The C–Ge complex (C_N–Ge_Si) in beta-Si3N4 was studied in r²SCAN (remark: some electrons of C_N–Ge_Si(-3) may be the host's own), where its E(-/3-) - E_VBM equals 4.65 eV. Within r2SCAN with HSE06 band edges, C vacancy in Ho2Si4CN6 (space group P21/c) (remark: further charges may be stable; 4f levels left out) is found to have an E(4+/2+) - E_VBM of 0.36 eV, an E_CBM - E(4+/2+) of 4.07 eV, an E(2+/+) - E_VBM of 2.29 eV, an E_CBM - E(2+/+) of 2.13 eV, an E(+/0) - E_VBM of 2.31 eV and an E_CBM - E(+/0) of 2.11 eV.